{"compound": "La4BiSb2P", "space_group": "P2/m", "method": "r²SCAN+rVV10", "plasma energy [eV]": 0.86, "RMS Fermi velocity [×10⁵ m/s]": 3.60, "product of electrical resistivity ρ and carrier mean free path λ [×10⁻¹⁶ Ω m²]": 258, "smallest principal plasma frequency [eV]": 0.79, "max. plasma freq. [eV]": 0.96, "ρ_0λ along the best axis [×10⁻¹⁶ Ω m²]": 211}
{"compound": "Au3Zn8", "space_group": "C2/m", "method": "r2SCAN", "plasma energy [eV]": 6.90, "RMS Fermi velocity [×10⁵ m/s]": 12.7, "product of electrical resistivity ρ and carrier mean free path λ [×10⁻¹⁶ Ω m²]": 13.8, "smallest principal plasma frequency [eV]": 5.95, "max. plasma freq. [eV]": 7.48, "ρ_0λ along the best axis [×10⁻¹⁶ Ω m²]": 12.3}
{"compound": "PdGe2", "space_group": "Fm-3m, cubic", "method": "r²SCAN, from the Fermi surface", "average plasma frequency ω_p [eV]": 6.90}
{"compound": "MnPtCu2", "space_group": "I4/mmm, tetragonal", "system": "uud state", "method": "r²SCAN-L", "DOS within ~0.4 eV of E_F [states/eV per atom]": 0.432, "spin polarization P close to the Fermi level [%]": -7.55, "maximum site-projected spin moment [μB]": 3.906, "relative total energy (ferromagnetic start = 0) [meV per Mn atom]": 73.85}
{"compound": "Pt2Ga3", "space_group": "P63/mmc", "system": "(20-21) surface", "method": "PBEsol", "E_surf [J/m^2]": 1.1}
{"compound": "Nb6IrNi", "space_group": "Pm-3, cubic", "method": "r2SCAN", "cell length a [Å]": 5.111, "volumetric mass density [g/cc]": 10.05, "average nearest-neighbor distance [Å]": 2.629}
{"compound": "cubic La2Hf2O7(110) deposited on orthorhombic NdGaO3(100)", "method": "r²SCAN+rVV10 with HSE06 band edges", "remark": "4f levels left out", "VBO (film relative to the substrate) [eV]": 0.413, "CBO (film relative to the substrate) [eV]": 0.642}
{"compound": "BaCu(TeO3)2", "space_group": "C2/c, monoclinic", "method": "r2SCAN", "C11 [GPa]": 51.4, "C12 [GPa]": 17.9, "C13 [GPa]": 38.7, "C22 [GPa]": 71.8, "C23 [GPa]": 46.7, "C33 [GPa]": 82.6}
{"compound": "HfNi3", "space_group": "R-3m", "method": "r²SCAN+SOC", "remark": "The undoped crystal's own electrons and holes change the coefficient by 10 μV/K or more up to 10²¹ per cm³ at 300 K, up to 10²¹ at 600 K and up to 10²¹ at 900 K, and the second set's often at heavier doping and lower temperature too. Those values, of which some even have their sign reversed, hang on the overlap, and on giving electrons and holes the same relaxation time. HSE06 gives these bands no gap", "intrinsic a-axis conductivity normalised by the relaxation time τ at 300 K [×10¹⁸ per Ω m s]": 77, "intrinsic a-axis conductivity normalised by the relaxation time τ at 600 K [×10¹⁸ per Ω m s]": 81, "intrinsic a-axis conductivity normalised by the relaxation time τ at 900 K [×10¹⁸ per Ω m s]": 85, "intrinsic electrical conductivity in the c direction divided by the relaxation time at 300 K [×10¹⁸ per Ω m s]": 110, "intrinsic electrical conductivity in the c direction divided by the relaxation time at 600 K [×10¹⁸ per Ω m s]": 110, "intrinsic electrical conductivity in the c direction divided by the relaxation time at 900 K [×10¹⁸ per Ω m s]": 110}
{"compound": "Ta2OsB2", "space_group": "P4/mnc, tetragonal", "method": "r2SCAN", "mean Ta Bader volume [Å3]": 11.7, "mean Os Bader volume [Å3]": 17.1, "mean B Bader volume [Å3]": 9.4}
{"compound": "cubic SrO(100)/rhombohedral MgCN2(01-12) junction", "method": "r²SCAN+rVV10", "interfacial work of separation [J/m^2]": 0.490, "shortest interatomic distance across the interface [Å]": 2.00, "interfacial dipole energy [eV]": -0.645}
{"compound": "Y3O", "space_group": "P6_322, hexagonal", "method": "r2SCAN", "shear modulus [GPa]": 40.0, "Young's modulus of elasticity [GPa]": 101, "ν": 0.26, "volumetric mass density [g/cc]": 5.02, "bulk modulus B [GPa]": 69.1, "A^U": 0.14}
{"compound": "La4Ir3Ga", "space_group": "Pmm2", "method": "r2SCAN", "La 5d projected DOS at the Fermi level (states/eV per La atom)": 0.51, "La 4f projected DOS at the Fermi level (states/eV per La atom)": 0.056, "Ir 5d projected DOS at the Fermi level (states/eV per Ir atom)": 0.22, "Ga 4s projected DOS at the Fermi level (states/eV per Ga atom)": 0.020, "Ga 4p projected DOS at the Fermi level (states/eV per Ga atom)": 0.56}
{"compound": "ordered CoPt4Zn0.5Cd0.5", "space_group": "I4/mmm, tetragonal", "system": "at 10 GPa", "method": "r2SCAN", "magnetic moment per atom [μB per atom]": 0.5}
{"compound": "Ca4H5F3", "space_group": "P-43m, cubic", "method": "PBEsol", "harmonic mean of the directional hole effective masses [m0]": 1.352, "Hill-averaged shear modulus G_H [GPa]": 36.85, "VRH-averaged elastic modulus E [GPa]": 91.82, "ω_max(Γ) of the simulation cell [cm^-1]": 1020, "energy relative to the composition-weighted average of CaF2 and CaH2 in their Fm-3m forms [meV/atom]": 3.906, "VRH Poisson's ratio": 0.246}
{"compound": "L21 YAg2In", "method": "r2SCAN", "ρ(300 K) [μΩ·cm]": 21}